crystal; symmetry; system; functional; remark; surface energy [J m-2]
olivine lithium iron phosphate; -; (2 0 1) face; r2SCAN; may be polar; 0.85
hexagonal AlCo₂Nb; P6₃/mmc; (112̄2) face; r2SCAN; -; 2.74
BaCaLaZnO4F; Fmmm; (011) surface; r2SCAN; -; 0.90
monoclinic AsBePSi; Cc; (1 1 0) face; r²SCAN+rVV10; -; 1.32
BiIn3(BO3)4; R-3c; (01-12) surface; r2SCAN; -; 0.77
Ca3SnSe4; R-3m; (01-18) surface; r2SCAN; -; 0.35
TiBeB; P63/mmc; (10-11) surface; r2SCAN; -; 2.91
hexagonal B₃Rh₇; P6₃mc; (0001) face; r2SCAN; -; 2.12
orthorhombic AlGaO₄Zn; Imma; (1 1 0) face; r²SCAN+rVV10; may be polar; 2.26
tetragonal AlPb₂Ti₅; I4/mcm; (1 0 1) face, thickness t = 11.6 Å; HSE06; doubtful: it includes the strain energy of another functional's geometry; 1.63
orthorhombic O₈SnTi₃; Immm; (0 1 0) face; r²SCAN+rVV10; -; 0.93
monoclinic thallium dihydrogen phosphate; P2₁/c; (1 0 0) face, half a layer of H termination above O; r2SCAN; -; 0.25
monoclinic Mg₃Na₃Sc₃Se₈Te; Cm; (0 1 0) face; r2SCAN; -; 0.63
cubic Ca₃Te₄Zn; P4̄3m; (2 1 0) face; r²SCAN+rVV10; perhaps lowered by a distortion; 0.48
rhombohedral Cu₂LaNi; R3m; (112̄0) face, thickness t = 8.2 Å; LDA; doubtful: it includes the strain energy of another functional's geometry; 1.56
orthorhombic Au₃BaCd₂; Pnma; (2 1 1) face; r2SCAN; -; 0.70
CuSn2Sb3; Cc; (100) surface; r²SCAN+rVV10; -; 0.61
rhombohedral Sb₃Se₄; R3̄m; (011̄5) face; r²SCAN+rVV10; -; 0.15
monoclinic AlCuSTe; Cc; (0 1 0) face, thickness t = 4.0 Å; PBEsol; -; 0.38
rhombohedral ordered Zr₀.₅Ti₀.₅N; R3̄m; (101̄4) face; r2SCAN; -; 1.50
hexagonal LiMo₃O₈Sc; P6₃mc; (101̄3) face; r²SCAN+U; may be polar; 1.43
Gadox (gadolinium oxysulfide); -; (101̄1) face, thickness t = 5.9 Å; MACE-MPA-0 (machine-learned potential); -; 1.47
tetragonal Nb₇Zr; P4/mmm; (2 0 1) face; r2SCAN; -; 2.07
AgSbTe2; R-3m; (01-15) surface; r2SCAN; -; 0.21
rhombohedral HfO₆Pb₂Zr; R3; (011̄2) face; r2SCAN; -; 1.10
La3Ga4Ge4; P2/m; (103) surface; r²SCAN+rVV10; -; 1.10
AgPb3; P4/mmm; (102) surface; r²SCAN+rVV10; -; 0.56
orthorhombic In₂O₄W; P2₁2₁2₁; (0 1 2) face; r²SCAN+rVV10; perhaps lowered by a distortion; 0.43
tetragonal Au₂BaS₂; I4₁/amd; (1 0 5) face; r2SCAN; -; 0.51
CaYF5; C2/c; (110) surface; r2SCAN; -; 0.50
monoclinic Al₂InO₆Sc; P2₁/m; (1 0 0) face; r2SCAN; -; 0.57
Rb2ZnH4; Pnma; (111) surface; r2SCAN; -; 0.27